DFT results

According to r2SCAN, ZrAsP [P4/nmm] has an interband ε$_{2}$ averaged over 800–2500 nm of 16.

At the r2SCAN level, LaYSeS [R3m] shows a per-atom electron population of the occupied La(5d) states of 2.2, a per-atom electron population of the occupied La(4f) states of 0.2, a band center ε_4f − E$_{F}$ of occupied La states of -2.33 eV, a per-atom electron population of the occupied Y(4d) states of 2.1, a per-atom electron population of the occupied Se(4p) states of 4.6 and a band center ε_4p − E$_{F}$ of occupied Se states of -4.54 eV.

According to PET-MAD-S 1.6 (machine-learned potential), Nb3W2Mo4 [P-3m1] has a ΔE$_{f}$ of -0.07 eV atom⁻¹.

According to r2SCAN, LiAgPtF$_{6}$ [P$\bar{3}$1c] has a ΔE$_{f}$ of -1.89 eV atom⁻¹.

According to HSEsol, Sn$_{2}$Ta$_{2}$O$_{7}$ [C2/m] (biaxial ε$_{∥}$ = +3%, (001) plane) has a computed E$_{gap}$ of 2.68 eV.

At the r2SCAN with HSE06's shift level, a-Al$_{0.7}$Mg$_{0.3}$O$_{1.18}$N$_{0.12}$ (remark: a learned potential made the glass) shows a computed Tauc optical gap of 4.652 eV and a refractive index (633 nm) of 1.707.

According to HSE06, a carbon substitutional on silicon complexed with a carbon substitutional on silicon in beta-Si$_{3}$N$_{4}$ [P6$_{3}$/m] (remark: C_Si–C_Si(-4) may not be converged) has a total magnetic moment in charge state -4 of 0 Bohr magnetons.

According to r2SCAN+rVV10, Ta2NiS5 [Cmcm] has a principal EFG component V$_{zz}$ at the Ni site of 3.33 ×10²¹ V/m², a η of the EFG at Ni of 0.52, a magnitude of the Ni quadrupole coupling constant of 13.0 MHz, a max. NQR freq. (Ni) of 6.80 MHz, a principal EFG component V$_{zz}$ at the Ta site of 6.29 ×10²¹ V/m² and a η of the EFG at Ta of 0.67.

At the r2SCAN+rVV10 level, the hexagonal NiSb(10$\bar{1}$0)/tetragonal W$_{5}$Si$_{3}$(100) interface shows an interfacial work of separation of 1.78 J/m², a closest atomic contact across the interface of 2.26 Å and a contact potential of 0.280 eV.

According to r2SCAN, Ba7In3O2 [Cmmm] has a total magnetic moment per atom of 0.05 μ_B/atom.

According to r2SCAN, PuOsB2 [Pnma] has a shear modulus G of 135 GPa, a Young modulus of 336 GPa, a Poisson's ratio of 0.24, a crystal density of 15.1 g/cm^3, a bulk modulus B of 218 GPa and an elastic anisotropy (universal index) of 0.12.

At the r2SCAN+rVV10 level, Na$_{3}$YBr$_{6}$ [P2$_{1}$/c] shows a ΔE$_{f}$ of -1.93 eV atom⁻¹.